Simulation summary

HSE06 run on α-Mg3As2, O_{As}, site 24d at 0.27 0 0.25 finished: trap level Et − Ev (+/0) = 1.63 eV, trap depth Ec − Et (+/0) = 0.42 eV, trap level Et − Ev (0/-) = 1.72 eV, trap depth Ec − Et (0/-) = 0.33 eV
r2SCAN+rVV10 with HSE06 band edges run on WMoS4 (P-6m2), Er_{W} (remark: further charges may be stable; 4f levels left out) finished: trap level Et − Ev (0/-) = 0.09 eV, trap depth Ec − Et (0/-) = 1.28 eV
HSE06 run on BaSrZn2O2Se2 (P3m1), Cr on Zn's site, site 1c at 2/3 1/3 0.77 finished: trap level Et − Ev (2+/+) = 0.46 eV, trap depth Ec − Et (2+/+) = 2.67 eV, trap level Et − Ev (+/0) = 1.35 eV, trap depth Ec − Et (+/0) = 1.79 eV, trap level Et − Ev (0/-) = 3.08 eV, trap depth Ec − Et (0/-) = 0.05 eV
HSE06 run on amorphous GeO2, interstitial K, mean over sites (remark: this method failed its lab check; a learned potential made the glass; only 3 of 6 sites gave a value; the carrier often lies away from the defect) finished: trap level Et − Ev (+/0) = 5.15 eV, trap depth Ec − Et (+/0) = 0.06 eV
HSE06 run on Ba2YGaTe5 (Cmc21), Si_{Ga} finished: trap level Et − Ev (+/0) = 0.74 eV, trap depth Ec − Et (+/0) = 0.34 eV
HSE06 run on InAl4Sb5 (Imm2), Sn_{In} finished: trap level Et − Ev (+/0) = 1.26 eV, trap depth Ec − Et (+/0) = 0.34 eV, trap level Et − Ev (0/-) = 1.50 eV, trap depth Ec − Et (0/-) = 0.10 eV
r2SCAN with HSE06 band edges run on orthorhombic-I HfO2 (Pbca), Hf_{i} (remark: further charges may be stable) finished: trap level Et − Ev (+/0) = 4.38 eV, trap depth Ec − Et (+/0) = 1.59 eV
HSE06 run on cubic Sc2O3, Mg_{Sc}–N_{O} center finished: trap level Et − Ev (3+/2+) = 1.23 eV, trap depth Ec − Et (3+/2+) = 4.46 eV, trap level Et − Ev (2+/+) = 2.17 eV, trap depth Ec − Et (2+/+) = 3.52 eV, trap level Et − Ev (+/0) = 2.21 eV, trap depth Ec − Et (+/0) = 3.49 eV
r2SCAN with HSE06 band edges run on cubic ZnIn2S4 (Fd-3m), Al on Zn's site finished: trap level Et − Ev (+/0) = 2.35 eV, trap depth Ec − Et (+/0) = 0.01 eV
HSE06 run on NaErO2 (C2/c), Er vacancy, site 4e at 0 0.31 0.25 (remark: further charges may be stable; 4f levels left out) finished: trap level Et − Ev (2+/+) = 0.22 eV, trap depth Ec − Et (2+/+) = 5.65 eV, trap level Et − Ev (+/2-) = 1.29 eV, trap depth Ec − Et (+/2-) = 4.58 eV, trap level Et − Ev (2-/3-) = 1.60 eV, trap depth Ec − Et (2-/3-) = 4.27 eV
HSE06 run on C22H14 (P21), V_{H} finished: trap level Et − Ev (0/-) = 2.53 eV, trap depth Ec − Et (0/-) = 0.43 eV
HSE06 run on La2Si2O7 (C2/m), N on O's site, site 2c at 0 0 0.5 finished: trap level Et − Ev (+/0) = 1.19 eV, trap depth Ec − Et (+/0) = 5.04 eV, trap level Et − Ev (0/-) = 2.41 eV, trap depth Ec − Et (0/-) = 3.82 eV
HSE06 run on AgGeSiP3 (Cm), V_{Ag} finished: trap level Et − Ev (0/-) = 0.04 eV, trap depth Ec − Et (0/-) = 0.27 eV
r2SCAN+rVV10 with HSE06 band edges run on GaSe2 (P1), As_{Se}, site 1a at 0.5 0.89 0.24 finished: trap level Et − Ev (0/-) = 0.15 eV, trap depth Ec − Et (0/-) = 1.45 eV
DD-RSH-CAM run on chalcopyrite AgAlS2, Cr_{Al} finished: trap level Et − Ev (+/0) = 0.36 eV, trap depth Ec − Et (+/0) = 3.49 eV, trap level Et − Ev (0/-) = 1.62 eV, trap depth Ec − Et (0/-) = 2.23 eV
HSE06 run on hexagonal BN, Be_{B}–V_{B} center (remark: Be_B–v_B(-3) may not be converged; Be_B–v_B(-4) may not be converged; Be_B–v_B can rearrange into a lower defect) finished: trap level Et − Ev (3-/4-) = 5.18 eV, trap depth Ec − Et (3-/4-) = 0.37 eV
r2SCAN+rVV10 with HSE06 band edges run on AgCdInS3 (Cm), H_{i} finished: trap level Et − Ev (+/0) = 1.23 eV, trap depth Ec − Et (+/0) = 0.02 eV
HSE06 run on SrMgB2O5 (P21/c), O vacancy, site 4e at 0.15 0.62 0.87 finished: trap level Et − Ev (2+/0) = 3.44 eV, trap depth Ec − Et (2+/0) = 3.18 eV, trap level Et − Ev (0/-) = 6.17 eV, trap depth Ec − Et (0/-) = 0.45 eV, trap level Et − Ev (-/2-) = 6.27 eV, trap depth Ec − Et (-/2-) = 0.35 eV
HSE06 run on β-Ga2O3 (C2/m), Be_{Ga}–C_{O} center (remark: Be_Ga–C_O(+5) has rearranged away from the named sites; Be_Ga–C_O(+5) may not be converged) finished: trap level Et − Ev (5+/3+) = 2.20 eV, trap depth Ec − Et (5+/3+) = 1.99 eV
HSE06 run on hexagonal GaN, As_{N}–Li_{i} center finished: trap level Et − Ev (2+/+) = 0.01 eV, trap depth Ec − Et (2+/+) = 3.18 eV
HSE06 run on LaSiBO5 (P31), N_{O}, site 3a at 0.33 0.14 0.31 finished: trap level Et − Ev (+/0) = 0.63 eV, trap depth Ec − Et (+/0) = 6.55 eV, trap level Et − Ev (0/-) = 1.89 eV, trap depth Ec − Et (0/-) = 5.29 eV
r2SCAN+rVV10 with HSE06 band edges run on Zn3In2Se6 (R3), Al_{Zn} finished: trap level Et − Ev (+/0) = 1.86 eV, trap depth Ec − Et (+/0) = 0.02 eV
r2SCAN with HSE06 band edges run on AgIn(SO4)2 (C2/m), O_{i} (remark: further charges may be stable) finished: trap level Et − Ev (0/-) = 1.64 eV, trap depth Ec − Et (0/-) = 2.67 eV, trap level Et − Ev (-/2-) = 3.41 eV, trap depth Ec − Et (-/2-) = 0.90 eV
HSE06 run on Ag2Zr(SeO3)2F2 (Cmce), interstitial O (remark: further charges may be stable) finished: trap level Et − Ev (0/2-) = 2.52 eV, trap depth Ec − Et (0/2-) = 1.24 eV
DD-RSH-CAM run on Ge2P2S6 (Pc), V_{S}, site 2a at 0.97 0.23 0.55 (remark: further charges may be stable) finished: trap level Et − Ev (2+/+) = 0.37 eV, trap depth Ec − Et (2+/+) = 2.84 eV, trap level Et − Ev (+/0) = 0.44 eV, trap depth Ec − Et (+/0) = 2.77 eV, trap level Et − Ev (0/-) = 2.60 eV, trap depth Ec − Et (0/-) = 0.60 eV
HSE06 run on Li2O2 (P-62m), C_{O}, site 4h at 1/3 2/3 0.19 (remark: further charges may be stable) finished: trap level Et − Ev (0/2-) = 2.43 eV, trap depth Ec − Et (0/2-) = 1.80 eV
r2SCAN run on zinc-blende InP (F-43m), Be on In's site next to N on P's site finished: trap level Et − Ev (2+/-) = -0.17 eV
HSE06 run on wurtzite InN, Si_{N} (remark: further charges may be stable) finished: trap level Et − Ev (3+/2+) = 0.63 eV, trap depth Ec − Et (3+/2+) = 0.04 eV, trap level Et − Ev (2+/+) = 0.66 eV, trap depth Ec − Et (2+/+) = 0.02 eV, trap level Et − Ev (+/0) = 0.67 eV, trap depth Ec − Et (+/0) = 0.00 eV
r2SCAN with HSE06 band edges run on AgCuS (Pnma), F on S's site finished: trap level Et − Ev (+/-) = 0.65 eV, trap depth Ec − Et (+/-) = 0.58 eV
HSE06 run on Cs3Y(PO4)2 (P21), Zr_{Y}, site 2a at 0.16 0.15 0.66 finished: trap level Et − Ev (+/0) = 5.21 eV, trap depth Ec − Et (+/0) = 1.05 eV, trap level Et − Ev (0/-) = 6.23 eV, trap depth Ec − Et (0/-) = 0.02 eV
HSE06 run on a-O0.6667Hf0.1667Si0.1667, Fe_{Si}, mean over sites (remark: this method failed its lab check; a learned potential made the glass) finished: trap level Et − Ev (2-/3-) = 5.66 eV, trap depth Ec − Et (2-/3-) = 0.28 eV, trap level Et − Ev (+/-) = 1.27 eV, trap depth Ec − Et (+/-) = 4.67 eV
r2SCAN with HSE06 band edges run on wurtz-stannite Ag2CdGeS4, F_{S}, site 2a at 0 0.38 0.87 finished: trap level Et − Ev (+/-) = 1.32 eV, trap depth Ec − Et (+/-) = 0.43 eV